* tantalum mononitride (TaN) (P-62m, hexagonal): a learned potential, harmonic, at constant volume, without any electrons' part, on a structure that the potential relaxed and DFT didn't harmonic phonon heat capacity at 298 K calculated with a machine-learned potential 35.4 J/(mol K) [experiment: heat capacity 41 J/(mol K) (ε, hexagonal)]
* Ba5GeBr5 (C2/m, monoclinic): r2SCAN+rVV10 energy above the convex hull 30 meV per atom, cohesive energy (E_coh) 3.96 eV atom⁻¹, DOS at EF 0.31 per eV per atom, Sommerfeld constant without mass enhancement 7.9 mJ/(mol K²), ρ 4.41 g/cm³
* intermetallic Ba2Rh3Bi4 (Fmmm, orthorhombic): r2SCAN+rVV10 energy above the convex hull 83 meV per atom, cohesive energy (E_coh) 4.09 eV atom⁻¹, DOS at EF 0.49 per eV per atom, Sommerfeld constant without mass enhancement 10.35 mJ/(mol K²), ρ 9.72 g/cm³, energy of formation including the spin-orbit interaction -0.504 eV atom⁻¹
* SrMnCuAs2 (strontium manganese copper arsenide) (I-4m2, tetragonal): r²SCAN energy above the convex hull 13 meV per atom, cohesive energy (E_coh) 3.69 eV atom⁻¹, DOS at EF 0.22 per eV per atom, Sommerfeld constant without mass enhancement 2.65 mJ/(mol K²), ρ 5.74 g/cm³
* B2 ruthenium aluminide (RuAl) (Pm-3m, cubic): PBEsol+DMFT Sommerfeld coefficient 4.538 mJ/(mol K²)
* Li3MnU3S8 (lithium manganese uranium sulfide) (R-3m, rhombohedral): r²SCAN energy above the convex hull 50 meV per atom, cohesive energy (E_coh) 4.83 eV atom⁻¹, DOS at EF 0.25 per eV per atom, Sommerfeld constant without mass enhancement 8.8 mJ/(mol K²), ρ 5.34 g/cm³, energy of formation including the spin-orbit interaction -1.625 eV atom⁻¹
* intermetallic Ti6InSn (Pm-3, cubic): PET-OMAD-S (machine-learned potential) lowest zone-center optical phonon frequency (negative if imaginary) 89.10 cm^-1, average linear CTE at 300 K 11.53 ppm/K, Grüneisen constant γ at 300 K 1.662, heat capacity at 300 K under constant pressure 192.16 J/(mol K), entropy S at T = 298.15 K 262.32 J/(mol K)
* Co2AlSi (cobalt aluminum silicide), slab cut parallel to the (110) plane, thickness ≈ 8 Å, indices referred to the ordered cell, Ga substituted for the outermost Al: PBEsol+DMFT Sommerfeld coefficient 17.200 mJ/(mol K²)
* intermetallic SrNi2Ga2 (P4/nmm, tetragonal), (100) surface plane, 4.2 Å thin film: PBEsol+DMFT Sommerfeld coefficient 8.785 mJ/(mol K²)
* CaF2-type cobalt disilicide (CoSi2): first-order quasi-harmonic phonons in HSE06 (with r2SCAN's k-mesh correction) mean linear thermal expansivity αV/3 at 300 K from HSE06 8.0 ppm/K, linear expansion coefficient α averaged over 300–1000 K with the HSE06 hybrid functional 9.1 ppm/K, HSE06-calculated mean Grüneisen constant at 300 K 1.67, thermal pressure coefficient γV at 300 K calculated with HSE06 4.73 MPa/K, KR (300 K, HSE06) 194.5 GPa, Cp(300 K) from HSE06 64.5 J/(mol K) [experiment: linear thermal expansion coefficient 10.14 10⁻⁶/K, heat capacity 15.62 cal/(mol K) (293 K); CoSi2 (Fm-3m): bulk modulus 158 GPa (298 K, 660 Å film on Si(100), from fitted C11 and C12, Brillouin scattering)]
* intermetallic Sr2Au2Al (C2/m, monoclinic): r²SCAN energy above the convex hull 36 meV per atom, cohesive energy (E_coh) 3.51 eV atom⁻¹, DOS at EF 0.67 per eV per atom, Sommerfeld constant without mass enhancement 7.85 mJ/(mol K²), ρ 7.42 g/cm³, energy of formation including the spin-orbit interaction -0.721 eV atom⁻¹
* intermetallic Nb2Fe (I4/mcm, tetragonal), (100) surface plane, 6.0 Å thin film: PBEsol+DMFT Sommerfeld coefficient 23.661 mJ/(mol K²)